1. Co₆Ga₅Al (Cmmm, no. 65): DFT-r2SCAN conventional cell volume 278.2 Å³, number of formula units Z 2
2. ThNCl (R3̄m, no. 166): DFT-PBEsol cell volume (hexagonal axes, Z = 6) 408.3 Å³
3. CdCN2 (C2/m): r2SCAN+rVV10 cell volume V 104.3 Å³, number of atoms in the cell 8, volume per atom 13.03 Å³
4. La2Pt4GaSb3 (P-4m2): DFT-r2SCAN cell volume 219.6 Å³, number of formula units Z 1
5. NbCdI4 (C2/m): rev-vdW-DF2 volume of the unit cell (12 atoms) 403.6 Å³
6. Na₂Te (Fm3̄m, no. 225): PET-OMAD-S (machine-learned potential) volume of the conventional unit cell 381.6 Å³, number of formula units Z 4
7. CaCrS₄ (I4₁/amd, no. 141): DFT-PBEsol unit-cell volume (Z = 4) 568.0 Å³
8. Ca₃NbAu₄ (P4/mmm, no. 123): HISS volume of the unit cell (Z = 1) 176.8 Å³